Computed values

Formula  Space group  Functional  Stiffness matrix element C24 [GPa]  Stiffness matrix element C25 [GPa]  Stiffness matrix element C26 [GPa]  Stiffness matrix element C34 [GPa]  Stiffness matrix element C35 [GPa]  Stiffness matrix element C36 [GPa]
Ni4Mo4O17(O2)  P1  r²SCAN+U  -1.2  8.7  17.0  -4.0  7.4  0.3